Computed values

When B1 S2 Tl1 (R-3m, #166) (absolute temperature 300 K) is calculated with r²SCAN, the phonon frequency below which 50% of the heat is carried for a grain size of 100 nm is 123 1/cm and the phonon frequency below which 90% of the heat is carried for a grain size of 100 nm is 309 1/cm.
We ran r²SCAN on rhombohedral LaWN3 (absolute temperature 300 K) and found that its phonon frequency below which 50% of the heat is carried for a grain size of 100 nm is 107 1/cm and its phonon frequency below which 90% of the heat is carried for a grain size of 100 nm is 373 1/cm.
We ran r²SCAN on O12 U1 Y6 (R-3, #148) (absolute temperature 600 K) and found that its phonon frequency below which 50% of the heat is carried for a grain size of 100 nm is 67 1/cm and its phonon frequency below which 90% of the heat is carried for a grain size of 100 nm is 283 1/cm.
When Ba3 Fe2 O9 W1 (P-3m1, #164) (absolute temperature 600 K) is calculated with r2SCAN+U, the phonon frequency below which 50% of the heat is carried for a grain size of 100 nm is 75 1/cm and the phonon frequency below which 90% of the heat is carried for a grain size of 100 nm is 323 1/cm.
We ran r²SCAN on AgRu(SO4)2 (C2/m) (at 300 K) and found that its phonon frequency below which 50% of the heat is carried for a grain size of 100 nm is 125 1/cm and its phonon frequency below which 90% of the heat is carried for a grain size of 100 nm is 382 1/cm.
We ran r2SCAN+U on NiGaO3 (P-1) (at 600 K) and found that its phonon frequency below which 50% of the heat is carried for a grain size of 100 nm is 111 1/cm and its phonon frequency below which 90% of the heat is carried for a grain size of 100 nm is 278 1/cm.
When Fe2 Mg1 O4 (Fd-3m, #227) (absolute temperature 300 K) is calculated with r2SCAN+U, the phonon frequency below which 50% of the heat is carried for a grain size of 100 nm is 107 1/cm and the phonon frequency below which 90% of the heat is carried for a grain size of 100 nm is 281 1/cm.
We ran r2SCAN+rVV10 on Ge1 Mn1 Se3 (P21/m, #11) (absolute temperature 300 K) and found that its phonon frequency below which 50% of the heat is carried for a grain size of 100 nm is 53 1/cm and its phonon frequency below which 90% of the heat is carried for a grain size of 100 nm is 103 1/cm.
When Ba2 S3 Sr1 (P-3m1, #164) (absolute temperature 300 K) is calculated with r2SCAN+rVV10, the phonon frequency below which 50% of the heat is carried for a grain size of 100 nm is 63 1/cm and the phonon frequency below which 90% of the heat is carried for a grain size of 100 nm is 132 1/cm.
When Al4 S7 Sr1 (Pmn21, #31) (absolute temperature 300 K) is calculated with r²SCAN, the phonon frequency below which 50% of the heat is carried for a grain size of 100 nm is 103 1/cm and the phonon frequency below which 90% of the heat is carried for a grain size of 100 nm is 423 1/cm.
We ran r²SCAN on α-AgCuPO4 (absolute temperature 300 K) and found that its phonon frequency below which 50% of the heat is carried for a grain size of 100 nm is 50 1/cm and its phonon frequency below which 90% of the heat is carried for a grain size of 100 nm is 234 1/cm.
When CrTiVSe4 (Cm) (at 300 K) is calculated with r²SCAN, the phonon frequency below which 50% of the heat is carried for a grain size of 100 nm is 73 1/cm and the phonon frequency below which 90% of the heat is carried for a grain size of 100 nm is 145 1/cm.
We ran r²SCAN on Li7 Nb1 O6 (R3, #146) (absolute temperature 300 K) and found that its phonon frequency below which 50% of the heat is carried for a grain size of 100 nm is 87 1/cm and its phonon frequency below which 90% of the heat is carried for a grain size of 100 nm is 194 1/cm.
We ran r2SCAN+rVV10 on Ag2GaAlSe4 (I-4) (at 300 K) and found that its phonon frequency below which 50% of the heat is carried for a grain size of 100 nm is 39 1/cm and its phonon frequency below which 90% of the heat is carried for a grain size of 100 nm is 135 1/cm.
When Br6 Cr1 Rh1 (C2, #5) (absolute temperature 300 K) is calculated with r2SCAN+U+rVV10, the phonon frequency below which 50% of the heat is carried for a grain size of 100 nm is 46 1/cm and the phonon frequency below which 90% of the heat is carried for a grain size of 100 nm is 111 1/cm.
We ran r2SCAN+U on Fe1 Nb1 O8 Sr4 (Cmmm, #65) (absolute temperature 300 K) and found that its phonon frequency below which 50% of the heat is carried for a grain size of 100 nm is 163 1/cm and its phonon frequency below which 90% of the heat is carried for a grain size of 100 nm is 383 1/cm.
We ran r2SCAN+rVV10 on Bi4 Th3 (I-43d, #220) (absolute temperature 300 K) and found that its phonon frequency below which 50% of the heat is carried for a grain size of 100 nm is 48 1/cm and its phonon frequency below which 90% of the heat is carried for a grain size of 100 nm is 96 1/cm.
We ran r²SCAN on La1 O12 Sb5 (R-3m, #166) (absolute temperature 600 K) and found that its phonon frequency below which 50% of the heat is carried for a grain size of 100 nm is 63 1/cm and its phonon frequency below which 90% of the heat is carried for a grain size of 100 nm is 386 1/cm.
When O5 Sb2 (C2/c, #15) (absolute temperature 600 K) is calculated with r²SCAN, the phonon frequency below which 50% of the heat is carried for a grain size of 100 nm is 92 1/cm and the phonon frequency below which 90% of the heat is carried for a grain size of 100 nm is 252 1/cm.
When monoclinic EuI2 (absolute temperature 300 K) is calculated with r2SCAN+rVV10, the phonon frequency below which 50% of the heat is carried for a grain size of 100 nm is 26 1/cm and the phonon frequency below which 90% of the heat is carried for a grain size of 100 nm is 82 1/cm.
We ran r²SCAN on Al1 F6 Li1 Pd1 (P-31c, #163) (absolute temperature 600 K) and found that its phonon frequency below which 50% of the heat is carried for a grain size of 100 nm is 73 1/cm and its phonon frequency below which 90% of the heat is carried for a grain size of 100 nm is 158 1/cm.
We ran r2SCAN+rVV10 on As2 K2 V1 (Ibam, #72) (absolute temperature 300 K) and found that its phonon frequency below which 50% of the heat is carried for a grain size of 100 nm is 51 1/cm and its phonon frequency below which 90% of the heat is carried for a grain size of 100 nm is 274 1/cm.
We ran r²SCAN on L21 Ru2CrGe (absolute temperature 300 K) and found that its phonon frequency below which 50% of the heat is carried for a grain size of 100 nm is 159 1/cm and its phonon frequency below which 90% of the heat is carried for a grain size of 100 nm is 219 1/cm.
We ran r²SCAN on Co2 Te4 Zn1 (Fd-3m, #227) (absolute temperature 300 K) and found that its phonon frequency below which 50% of the heat is carried for a grain size of 100 nm is 54 1/cm and its phonon frequency below which 90% of the heat is carried for a grain size of 100 nm is 117 1/cm.